First-principles data

FeCo5Ni12 in Cmmm by r2SCAN meta-GGA => Fe local moment 3.05 Bohr magnetons
tetragonal BiCuOSe in P4/nmm, No. 129, selenium-site nitrogen, in the growth regime where the defect forms most readily by r²SCAN with HSE06 band edges => defect formation energy ΔH_D,q (q = 0, E_F = E_V) 3.60 eV, defect formation energy ΔH_D,q (q = -1, E_F = E_V) 3.97 eV
tetragonal HgCd4O5 in I4/m, No. 87 by r2SCAN meta-GGA => mean atoms-in-molecules (AIM) charge on Hg 0.95 e, mean atoms-in-molecules (AIM) charge on Cd 1.26 e, mean atoms-in-molecules (AIM) charge on O -1.20 e
rhombohedral MnGeF4 in R-3m, No. 166 by rVV10 => magnetization M 0.8 μ_B/atom